Within r2SCAN+U, CrO₆Pt₂ [Pmn2₁] is found to have a cell volume V (18 atoms) of 193.5 Å³. Within r2SCAN meta-GGA, NiO₃Y [P1] is found to have a cell volume V of 364.2 Å³ and a number of atoms in the cell of 30. NaAg2TlCl6 [R3] was studied in WC, where its cell volume V (hexagonal axes, Z = 3) equals 745.1 Å³. Within DFT (PBEsol), MoNi₂W [Pm] is found to have a cell volume V of 51.27 Å³ and a number of formula units Z of 1. Within r2SCAN+rVV10, CuScSeSrTe₂ [Cmcm] is found to have a cell volume V (Z = 4) of 612.7 Å³. Within r2SCAN meta-GGA, Ag₂Ba₃O₉Pu [P3̄m1] is found to have a cell volume V of 227.2 Å³ and a number of atoms in the cell of 15. Within r2SCAN+D4, I₂O₂W [Imm2] is found to have a cell volume V of 247.9 Å³ and a number of formula units Z of 2. Within HSE06+D3, Rb3Nb2AsSe11 [Cc] is found to have a cell volume V of 1850 Å³ and a number of formula units Z of 4.